Calculated properties

compound, space group, system, method, remark, result
Li4CdN2, "C2/m, no. 12", -, HSE06 hybrid DFT, -, theoretical smallest direct gap 2.425 eV; mh* (harmonic average over directions) 1.098 m₀; optical transition energy (median) 4.891 eV
CaBi, "P6_3/mmc, no. 194", "+1.6% biaxial strain in the (0001) plane, other dimensions held", HSE06 hybrid DFT, -, average in-plane stress (tensile positive) 1.359 GPa
Hf3ZrSeTe7, "Cm, no. 8", "atomically thin sheet, 1 layer", r2SCAN+D3(BJ), -, WF 4.8 eV
Sr3Sn5, "Cmcm, no. 63", -, r2SCAN meta-GGA, -, density 5.59 g cm⁻³; energy relative to the most stable decomposition products 22 meV atom⁻¹; atomisation energy per atom 3.34 eV atom⁻¹; electronic DOS g(EF) 0.41 per eV per atom
Mo2O4(P2O7), "Pnma, no. 62", "fluorine incorporated on the oxygen sublattice (F_O), site 4c at 0.05 0.25 0.08, in the growth that favours it most", r2SCAN with HSE06 band edges, -, formation energy with the Fermi level at midgap -0.19 eV
Y8Sb3AsTe4, "R-3m, no. 166", -, r2SCAN+rVV10, -, partial DOS of Te 5p states at EF per eV and Te atom 0.085
columbite-type MgV2O6, Pbcn, -, r2SCAN meta-GGA, -, second-order elastic constant C44 70.3 GPa; second-order elastic constant C55 105 GPa; second-order elastic constant C66 38.1 GPa
YF3, "P-3c1, no. 165", "fluorine vacancy defect (Vac_F), site 12g at 0.07 0.37 0.92, in the growth that favours it most", r2SCAN with HSE06 band edges, further charges may be stable, defect formation energy at the valence band maximum (q = +1) -6.99 eV; defect formation energy at the valence band maximum (q = 0) 0.81 eV; defect formation energy at the valence band maximum (q = -1) 8.77 eV
TiMoHfO9, P4mm, -, SevenNet-l3i5 (machine-learned potential), doubtful: it relaxed to a cell whose proportions differ from the given one's by over 8%; without LO-TO splitting, highest optical phonon frequency at Γ 1064 cm-1
AuCu4, "C2/m, no. 12", "neutral gold on the copper site (Au_Cu), 30-atom cell", r2SCAN meta-GGA, -, DOS near EF (about ±0.4 eV) 0.273 states/eV per atom
RbCeHgTe3, "Cmcm, no. 63", -, r2SCAN+rVV10, -, electric field gradient (EFG) Vzz at rubidium nuclei 0.51 ×10²¹ V/m²; abs(CQ) for Rb 1.63 MHz; highest pure quadrupole resonance frequency of rubidium 0.820 MHz
LaY(PO4)2, "P-3m1, no. 164", -, r2SCAN shifted to the HSE06 gap, -, "E_onset (direct absorption, α = 1/μm) 6.30 eV; theoretical blueshift of the absorption onset from the bandgap 0.21 eV; E_onset (direct absorption, α = 10/μm) 6.42 eV; direct contribution to the absorption coefficient at 589 nm 0.00 per μm; ideal solar conversion efficiency of a 0.5 micron thick PV cell without phonon-assisted absorption 0.0 %"